At the DFT-r2SCAN level, Tl2Mg(SeO4)2·6H2O in P21/c, #14 shows a vibrational free energy (50 K) of 162 meV/atom, a vibrational free energy (100 K) of 160 meV/atom, a vibrational free energy (200 K) of 149 meV/atom, a vibrational free energy (298 K) of 133 meV/atom, a vibrational free energy (600 K) of 55 meV/atom and a vibrational free energy (1000 K) of -91 meV/atom. According to DFT-r2SCAN, Ca3La3(BO3)5 in P63mc has a vibrational free energy (50 K) of 90 meV/atom, a vibrational free energy (100 K) of 89 meV/atom, a vibrational free energy (200 K) of 81 meV/atom, a vibrational free energy (298 K) of 66 meV/atom, a vibrational free energy (600 K) of -11 meV/atom and a vibrational free energy (1000 K) of -164 meV/atom. According to DFT-r2SCAN, Cs2MgH4 in Pnma has a vibrational free energy (50 K) of 85 meV/atom, a vibrational free energy (100 K) of 80 meV/atom, a vibrational free energy (200 K) of 63 meV/atom, a vibrational free energy (298 K) of 38 meV/atom, a vibrational free energy (600 K) of -69 meV/atom and a vibrational free energy (1000 K) of -262 meV/atom. At the DFT-r2SCAN level, CsNi(CN)2Br in I4/mmm, #139 shows a vibrational free energy (50 K) of 77 meV/atom, a vibrational free energy (100 K) of 72 meV/atom, a vibrational free energy (200 K) of 54 meV/atom, a vibrational free energy (298 K) of 27 meV/atom, a vibrational free energy (600 K) of -92 meV/atom and a vibrational free energy (1000 K) of -303 meV/atom. According to DFT-r2SCAN, Pd5Al3 intermetallic in Pbam, #55 has a vibrational free energy (50 K) of 33 meV/atom, a vibrational free energy (100 K) of 30 meV/atom, a vibrational free energy (200 K) of 12 meV/atom, a vibrational free energy (298 K) of -17 meV/atom, a vibrational free energy (600 K) of -147 meV/atom and a vibrational free energy (1000 K) of -378 meV/atom. According to r2SCAN+rVV10, Ag2CdSnTe3S in Cm, #8 has a vibrational free energy (50 K) of 19 meV/atom, a vibrational free energy (100 K) of 11 meV/atom, a vibrational free energy (200 K) of -20 meV/atom, a vibrational free energy (298 K) of -63 meV/atom, a vibrational free energy (600 K) of -237 meV/atom and a vibrational free energy (1000 K) of -528 meV/atom. At the r2SCAN+U level, hexagonal delafossite AgFeO2 shows a vibrational free energy (50 K) of 57 meV/atom, a vibrational free energy (100 K) of 54 meV/atom, a vibrational free energy (200 K) of 42 meV/atom, a vibrational free energy (298 K) of 23 meV/atom, a vibrational free energy (600 K) of -76 meV/atom and a vibrational free energy (1000 K) of -264 meV/atom. At the DFT-r2SCAN level, the gadolinium cobalt boride GdCo3B2 in P6/mmm, #191 shows a vibrational free energy (50 K) of 56 meV/atom, a vibrational free energy (100 K) of 55 meV/atom, a vibrational free energy (200 K) of 44 meV/atom, a vibrational free energy (298 K) of 26 meV/atom, a vibrational free energy (600 K) of -70 meV/atom and a vibrational free energy (1000 K) of -253 meV/atom.